When orthorhombic yttrium molybdate (Pbcn) is calculated with r2SCAN meta-GGA, the shear modulus is 16.3 GPa, the Young's modulus is 41.5 GPa, the Poisson ratio is 0.28, the density is 3.08 g/cm³, the hydrostatic bulk modulus is 27.4 GPa and the universal anisotropy index is 1.1. In experiments on Y2Mo3O12 (tetragonal, P-421m), the density is 4.79 g/cm³.
When BaTi2P4O14 (C2/c) is calculated with r2SCAN+U, the shear modulus is 44.5 GPa, the Young's modulus is 107 GPa, the Poisson ratio is 0.21, the density is 3.53 g/cm³, the hydrostatic bulk modulus is 56.6 GPa and the universal anisotropy index is 1.2.
When ordered InAs0.5P0.5 (P-4m2) is calculated with r2SCAN+rVV10, the shear modulus is 31 GPa and the Young's modulus is 80 GPa.
When Sn2Pd5 (Pnma) is calculated with r2SCAN meta-GGA, the shear modulus is 45 GPa and the Young's modulus is 124 GPa.
We ran r2SCAN+rVV10 on SnBa3S5 (I4/mcm) and found that its shear modulus is 24.9 GPa, its Young's modulus is 62.2 GPa, its Poisson ratio is 0.25, its density is 4.51 g/cm³, its hydrostatic bulk modulus is 40.8 GPa and its universal anisotropy index is 0.45.
When NbTiBiO6 (P-31c) is calculated with r2SCAN meta-GGA, the shear modulus is 70.4 GPa, the Young's modulus is 183 GPa, the Poisson ratio is 0.30, the density is 6.36 g/cm³, the hydrostatic bulk modulus is 145 GPa and the universal anisotropy index is 0.71.
When GaZnCuTa (Pmmm) is calculated with r2SCAN meta-GGA, the shear modulus is 84.2 GPa, the Young's modulus is 215 GPa, the Poisson ratio is 0.28, the density is 11 g/cm³, the hydrostatic bulk modulus is 159 GPa and the universal anisotropy index is 0.34.
When CdXeF10B2 (P21/c) is calculated with r2SCAN+rVV10, the shear modulus is 12.9 GPa, the Young's modulus is 33.2 GPa, the Poisson ratio is 0.29, the density is 3.97 g/cm³, the hydrostatic bulk modulus is 24.5 GPa and the universal anisotropy index is 1.2.
We ran r2SCAN+rVV10 on 1T-niobium diselenide (P-3m1) and found that its shear modulus is 29.7 GPa, its Young's modulus is 72.7 GPa, its Poisson ratio is 0.22, its density is 6.30 g/cm³, its hydrostatic bulk modulus is 38.1 GPa and its universal anisotropy index is 2.6. In experiments on NbSe2 (P63/mmc), the density is 6.3 g/cm³ and the bulk modulus is 41 GPa.
When Na2Al2Si3O10·3H2O (Cc) is calculated with r2SCAN meta-GGA, the shear modulus is 27.9 GPa, the Young's modulus is 70.6 GPa, the Poisson ratio is 0.27, the density is 2.29 g/cm³, the hydrostatic bulk modulus is 47.8 GPa and the universal anisotropy index is 0.99. As measured, Na2Al2Si3O10(H2O)3 (paranatrolite) has a density of 2.2 g/cm³ (calculated from X-ray cell).
When ZnLi2Ge (P63/mmc) is calculated with r2SCAN meta-GGA, the shear modulus is 42.0 GPa, the Young's modulus is 97.1 GPa, the Poisson ratio is 0.15, the density is 3.90 g/cm³, the hydrostatic bulk modulus is 43.6 GPa and the universal anisotropy index is 0.82. Experiment gives ZnLi2Ge (low-temperature β, Li2ZnSi type, P-3m1) a density of 3.77 g/cm³ (X-ray density, X-ray diffraction).
We ran r2SCAN meta-GGA on Sr2BaF6 (I4/mmm) and found that its shear modulus is 31.4 GPa, its Young's modulus is 81.7 GPa, its Poisson ratio is 0.30, its density is 4.54 g/cm³, its hydrostatic bulk modulus is 69.1 GPa and its universal anisotropy index is 0.02.
We ran r2SCAN meta-GGA on Al4Pd2Y3 (C2/m) and found that its shear modulus is 46.4 GPa, its Young's modulus is 118 GPa, its Poisson ratio is 0.27, its density is 5.22 g/cm³, its hydrostatic bulk modulus is 83.6 GPa and its universal anisotropy index is 0.30.
We ran r2SCAN+rVV10 on strontium orthoarsenate (Sr3(AsO4)2) (R-3m) and found that its shear modulus is 48 GPa and its Young's modulus is 124 GPa.
We ran r2SCAN meta-GGA on BiSbTe2S (R3m) and found that its shear modulus is 14 GPa and its Young's modulus is 34 GPa.
When zinc (Zn) (P63/mmc) is calculated with r2SCAN+rVV10, the shear modulus is 46 GPa and the Young's modulus is 117 GPa. In experiments on Zn (hcp, P63/mmc), the shear modulus is 43 GPa and the Young's modulus is 104.5 GPa.